DFT results

monoclinic Cu8PdAl15O32 (#12) by r²SCAN+U → unit cell volume 1062 Å³, number of atoms in the cell 112
tetragonal Pb2RuTaO6 (#123) by MACE-MPA-0 (machine-learned potential) → unit cell volume 134.5 Å³, number of formula units Z 1
hexagonal Lu3InN2 (#194) by r2SCAN → unit cell volume (Z = 2) 206.4 Å³
orthorhombic BPH5Br (#36) by r²SCAN+D3(BJ) → unit cell volume 442.3 Å³, number of formula units Z 4
Sr4Ag3Sn (Pmm2) by CHGNet 0.3.0 (machine-learned potential) → unit cell volume 267.1 Å³, number of atoms in the cell 8, volume per atom 33.39 Å³
hexagonal V2Fe3Si (#194) by PBEsol → unit cell volume 138.0 Å³, number of atoms in the cell 12, volume per atom 11.50 Å³
Zr4Mo2In3C3 (C2/c) by r2SCAN → unit cell volume (48 atoms) 804.0 Å³
monoclinic CuV2Te4 (#12) by r2SCAN → unit cell volume (14 atoms) 331.0 Å³
tetragonal Ba3TaRu2O9 (#123) by PBE (remark: not the ground state) → unit cell volume 203.3 Å³, number of atoms in the cell 15
tetragonal MoTaNbC3 (#99) by r²SCAN+rVV10 → unit cell volume 131.5 Å³, number of formula units Z 2, volume per atom 10.96 Å³
HgZnS2 (Cm) by Stillinger-Weber (force field) → unit cell volume 537.6 Å³, number of atoms in the cell 24
trigonal Tl2Ga2SSe3 (#156) by PBE+D3(BJ) → unit cell volume 211.8 Å³, number of formula units Z 1, volume per atom 26.47 Å³
rhombohedral CaPdZnGa (#160) by PBEsol → unit cell volume (hexagonal axes, Z = 3) 243.2 Å³, volume per atom 20.26 Å³
orthorhombic InB3N2P2 (#25) by rev-vdW-DF2 → unit cell volume 112.8 Å³, number of formula units Z 1
orthorhombic NbTi (#65) by LDA → unit cell volume 65.64 Å³, number of formula units Z 2
SnWO5 (Cc) by r2SCAN → unit cell volume (Z = 4) 337.1 Å³
hexagonal CrSe (#194) by r2SCAN (remark: not the ground state) → unit cell volume 77.09 Å³, number of formula units Z 2
tetragonal MgIn2Se4 (#82) by LDA → unit cell volume 371.9 Å³, number of formula units Z 2
Au2ZnSnS4 (I-42m) by WC → unit cell volume 361.8 Å³, number of formula units Z 2, volume per atom 22.61 Å³
cubic Ba2AlAsO6 (#225) by PBEsol → unit cell volume 467.4 Å³, number of formula units Z 4
rhombohedral Hf3ZrCr2Mn6 (#160) by PBEsol → unit cell volume (hexagonal axes, 36 atoms) 499.1 Å³
Hf2AlC MAX phase (#194) by r2SCAN → unit cell volume (Z = 2) 132.3 Å³
rhombohedral Ga2SeS (#160) by r²SCAN+D3(BJ) → unit cell volume (hexagonal axes) 275.8 Å³, number of formula units Z 3
rock salt InN (#225) by LDA → unit cell volume 100.0 Å³, number of formula units Z 4